Calculations on Al6Co2CuNiPt2 [Pmm2, orthorhombic] with PBEsol yield a unit-cell volume of 152.8 Å³, a number of atoms in the cell of 12 and a volume per atom of 12.74 Å³.

Calculations on BaGaPtSn2 [Fmm2, orthorhombic] with PBEsol yield a volume of the unit cell (20 atoms) of 491.1 Å³.

With HSE06, we obtain for CaPTeY [R3m, rhombohedral] a unit-cell volume (hexagonal axes) of 326.8 Å³, a number of formula units Z of 3 and a volume per atom of 27.23 Å³.

Calculations on BaVSbO6 [P-31c] with r²SCAN yield a conventional cell volume (18 atoms) of 267.3 Å³.

Calculations on NbFe4Pt5 [P4/mmm] with MACE-MPA-0 (machine-learned potential) yield a unit-cell volume of 144.6 Å³ and a number of atoms in the cell of 10.

With r²SCAN, we obtain for O8SiZr3 [I-42m, tetragonal] a unit cell volume of 257.8 Å³, a number of atoms in the cell of 24 and a volume per atom of 10.74 Å³.

With MACE-MPA-0 (machine-learned potential), we obtain for Ir2MoTa [P4/mmm, tetragonal] a cell volume of 61.95 Å³, a number of formula units Z of 1 and a volume per atom of 15.49 Å³.

With MACE-MPA-0 (machine-learned potential), we obtain for CeYLu2O6 [R32] a unit-cell volume (hexagonal axes, 30 atoms) of 429.6 Å³.

With SCAN, we obtain for SrCaHf2O6 [Fm-3m] a unit-cell volume of 541.6 Å³ and a number of formula units Z of 4.

With r²SCAN, we obtain for AgO48Si15Zn16 [P1, triclinic] a unit cell volume (Z = 1) of 888.0 Å³.

Calculations on CdMgPd2Sr [I-4m2, tetragonal] with HSE06 yield a cell volume V of 227.4 Å³ and a number of atoms in the cell of 10.

Calculations on Pd3Sb2 [Ibam, orthorhombic] with r2SCAN+rVV10 yield a cell volume V of 377.1 Å³ and a number of atoms in the cell of 20.

Calculations on AlGaNP [P3m1, trigonal] with PBEsol yield a conventional cell volume (4 atoms) of 60.11 Å³.

Calculations on O6SrV2 [Pbcn, orthorhombic] with r²SCAN yield a cell volume of 443.9 Å³, a number of formula units Z of 4 and a volume per atom of 12.33 Å³.

With PBEsol, we obtain for Co2In3Mn [P4/mmm, tetragonal] a volume of the conventional unit cell of 91.12 Å³ and a number of formula units Z of 1.

Calculations on Ge2HfSi [P3m1, trigonal] with PET-OMAD-S (machine-learned potential) (remark: doubtful: it relaxed to a cell whose proportions differ from the given one's by over 8%) yield a cell volume (Z = 1) of 94.88 Å³.

With r2SCAN+rVV10, we obtain for AuCsTe3U [Cmcm, orthorhombic] a unit-cell volume (Z = 4) of 842.6 Å³ and a volume per atom of 35.11 Å³.

With PBE, we obtain for Al24CrCu [C2/m, monoclinic] a unit cell volume of 857.0 Å³ and a number of formula units Z of 2.

With SevenNet-0 (machine-learned potential), we obtain for B2 AlCo [Pm-3m, cubic] a cell volume (2 atoms) of 23.27 Å³.

Calculations on Al4Ir3La2Pd [P-4m2, tetragonal] with r²SCAN yield a volume of the unit cell (Z = 1) of 190.1 Å³.

Calculations on Al2GaLuO6 [R3, rhombohedral] with LDA yield a unit cell volume (hexagonal axes, Z = 3) of 290.8 Å³.

Calculations on C4MoSnW2 [P3m1, trigonal] with AM05 yield a volume of the conventional unit cell (8 atoms) of 103.4 Å³ and a volume per atom of 12.93 Å³.

Calculations on CuIr2Zr [P4/mmm, tetragonal] with r²SCAN yield a cell volume V (Z = 1) of 60.12 Å³.

Calculations on AlCaPd [P4/nmm, tetragonal] with r2SCAN+SOC yield a conventional cell volume of 128.6 Å³, a number of atoms in the cell of 6 and a volume per atom of 21.43 Å³.

Calculations on BF6Ni [P-1, triclinic] with r2SCAN+U yield a unit cell volume (32 atoms) of 362.6 Å³.

Calculations on HfPt3S8 [C2/m, monoclinic] with rVV10 yield a volume of the unit cell (Z = 2) of 494.5 Å³.

With PBEsol, we obtain for Lu2NbO8V [I-4, tetragonal] a conventional cell volume (Z = 2) of 275.9 Å³.

With r2SCAN+U+rVV10, we obtain for Br5KMn [P-1, triclinic] a unit cell volume (Z = 2) of 426.4 Å³.

With TPSSh, we obtain for AgS4ScSn [Imma, orthorhombic] a unit cell volume of 627.6 Å³ and a number of formula units Z of 4.

Calculations on S4Sn3Zn [Pm-3m, cubic] with PET-OMat-S (machine-learned potential) yield a cell volume of 185.2 Å³ and a number of atoms in the cell of 8.

With CHGNet 0.3.0+D3(BJ) (machine-learned potential), we obtain for HfSeSi [P4/nmm, tetragonal] a unit-cell volume (Z = 2) of 114.0 Å³.

Calculations on BiNi3S2Sn [R-3m, rhombohedral] with r²SCAN yield a conventional cell volume (hexagonal axes, 21 atoms) of 358.9 Å³.